At the PBEsol level, nickel germanide (Ni9Ge) in P4/mmm shows a unit cell volume (10 atoms) of 107.4 Å³.
At the PET-OMat-S (machine-learned potential) level, the Y-Hf compound Y4Hf3 in I4/mmm shows a unit cell volume of 384.9 Å³, a number of atoms in the cell of 14 and a volume per atom of 27.49 Å³.
According to MACE-MPA-0 (machine-learned potential), the Mn-Pt-Zn compound Mn2PtZn in P4mm (remark: not the ground state; doubtful: it relaxed to a cell whose proportions differ from the given one's by over 8%) has a unit cell volume (Z = 1) of 54.09 Å³.
According to r2SCAN, Hf5O2N5 in C2/m has a unit cell volume (24 atoms) of 278.6 Å³.
At the HSE06 level, charge-disproportionated CaFeO3 shows a unit cell volume (Z = 4) of 212.0 Å³.
According to PET-OMAD-S (machine-learned potential), the Nb-V-Ru-Zn compound NbV2Ru6Zn3 in Immm has a unit cell volume (24 atoms) of 322.5 Å³.
At the r2SCAN level, the Y-Lu-Al compound YLuAl2 in P4/mmm shows a unit cell volume of 89.43 Å³, a number of atoms in the cell of 4 and a volume per atom of 22.36 Å³.
At the r2SCAN level, Sr3CaBi6 in C2 shows a unit cell volume (20 atoms) of 697.9 Å³.